crystal & space group & system & functional & remark & result & experiment \\
\hline
Hf$_4$Al$_2$CB & P$\bar{3}$m1 & - & r2SCAN meta-GGA & - & density 9.548 g/cm³; mean distance to the nearest neighbour 2.476 Å; lattice constant a 3.309 Å; lattice constant c 14.51 Å; mean distance from the B site to its 6 nearest neighbours 2.313 Å & - \\
orthorhombic SiP$_2$ & Pbam & - & r²SCAN+rVV10 & - & density 2.41 g/cm³; energy above competing phases 23 meV/atom; cohesive energy 4.12 eV/atom & - \\
amorphous Ta46Ti31Pb23 oxide & - & - & r²SCAN+rVV10 & a learned potential made the glass & density 6.83 g/cm³ & - \\
GaF & P4/nmm & - & r²SCAN+rVV10 & - & density 4.86 g/cm³; cohesive energy 3.61 eV/atom; states at Fermi level 0.051 per eV per atom & - \\
melt-quenched amorphous Si$_{0.79}$Zr$_{0.21}$O$_{0.8}$N$_{0.8}$ & - & - & r²SCAN+rVV10 & a learned potential made the glass & density 3.369 g/cm³; Young's modulus 139.031 GPa; mean coordination of the cations 4.360; mean bond length 1.814 Å; formation energy -2.057 eV/atom & - \\
a-Fe$_{77}$B$_{12}$Co$_{11}$ & - & - & r2SCAN meta-GGA & a learned potential made the glass & density 7.598 g/cm³; mean coordination 12.401; mean bond length 2.517 Å; formation energy 0.060 eV/atom & - \\
Ba$_3$RaTe$_4$ & Pm$\bar{3}$m & - & HSE06 hybrid DFT & - & density 5.335 g/cm³; mean distance to the nearest neighbour 3.549 Å; lattice constant a 7.097 Å; mean distance from Ra to its 6 nearest neighbours 3.549 Å; mean distance from Ba to its 6 nearest neighbours 3.549 Å & - \\
melt-quenched amorphous SiO$_2$-doped ZrO$_2$ (17 mol% SiO$_2$) & - & - & r²SCAN+rVV10 & a learned potential made the glass & density 5.003 g/cm³; Young's modulus 127.043 GPa; mean coordination of the cations 6.064; mean bond length 2.078 Å; formation energy -3.537 eV/atom & - \\
Zn$_2$OH(OH) & Cmc2$_1$ & - & r2SCAN meta-GGA & - & density 4.29 g/cm³; energy above competing phases 67 meV/atom; cohesive energy 3.24 eV/atom & - \\
Cr4PtGaS8 & F-43m & - & r2SCAN meta-GGA & - & density 4.861 g/cm³; mean distance to the nearest neighbour 2.335 Å; lattice constant a 9.988 Å; mean distance from the Pt site to its 4 nearest neighbours 2.336 Å & - \\
SrMo$_5$O$_8$ & P2$_1$/c & - & r2SCAN meta-GGA & - & density 7.08 g/cm³; energy above competing phases -74 meV/atom; cohesive energy 5.93 eV/atom & - \\
Sc3Ru4Sn & Im-3m & - & DFT (PBEsol) & - & density 8.62 g/cm³; energy above competing phases -30 meV/atom; states at Fermi level 0.69 per eV per atom & - \\
Co$_8$Ni & I4/mmm & - & r2SCAN meta-GGA & - & density 9.05 g/cm³; cohesive energy 4.68 eV/atom; states at Fermi level 0.73 per eV per atom & - \\
melt-quenched amorphous S$_{49}$Sb$_{31}$Ge$_{20}$ & - & - & r²SCAN+rVV10 & a learned potential made the glass & density 4.150 g/cm³; Young's modulus 25.009 GPa; mean coordination 2.740; mean bond length 2.474 Å; formation energy -0.154 eV/atom & - \\
Pt$_2$SnSb$_2$Te & Pm & spin-unpolarized & r2SCAN meta-GGA & - & density 10.13 g/cm³; cohesive energy 4.20 eV/atom; states at Fermi level 0.154 per eV per atom & - \\
CaBi$_3$O$_6$ & R$\bar{3}$ & - & r2SCAN meta-GGA & - & density 7.90 g/cm³; energy above competing phases 93 meV/atom; cohesive energy 4.15 eV/atom; states at Fermi level 0.25 per eV per atom & - \\
Na$_2$SbAsSe$_4$ & P$\bar{1}$ & - & r²SCAN+rVV10 & - & density 4.39 g/cm³; energy above competing phases 15 meV/atom; cohesive energy 3.05 eV/atom & - \\
CsCdAuS2 & Cmme & - & r2SCAN meta-GGA & - & density 5.84 g/cm³; energy above competing phases -12 meV/atom; cohesive energy 3.10 eV/atom & - \\
Hf₂NiO₆Sr & Pmma & - & r²SCAN+U & - & density 7.69 g/cm³; energy above competing phases 55 meV/atom & - \\
melt-quenched amorphous Al$_2$O$_3$-SiO$_2$-BaO-SrO (molar ratio 55:24.8:12.4:7.8) & - & - & r²SCAN+rVV10 & a learned potential made the glass & density 3.28 g/cm³ & - \\
TaPtGa & Cmcm & - & r2SCAN meta-GGA & - & density 15.80 g/cm³; energy above competing phases 200 meV/atom; cohesive energy 5.98 eV/atom; states at Fermi level 0.45 per eV per atom & - \\
Th$_2$TiN$_3$ & Immm & - & r2SCAN meta-GGA & - & density 10.14 g/cm³; energy above competing phases 39 meV/atom; cohesive energy 6.92 eV/atom; states at Fermi level 0.36 per eV per atom & - \\
LuBi$_3$O$_6$ & R$\bar{3}$ & - & r2SCAN meta-GGA & - & density 8.83 g/cm³; energy above competing phases 67 meV/atom; cohesive energy 4.68 eV/atom & - \\
wurtz-kesterite Cu$_2$ZnSiS$_4$ & - & - & r2SCAN meta-GGA & - & density 4.04 g/cm³; energy above competing phases -17 meV/atom; cohesive energy 3.90 eV/atom & Cu2ZnSiS4 (α, orthorhombic): density 3.94 g/cm³ (experimental density) \\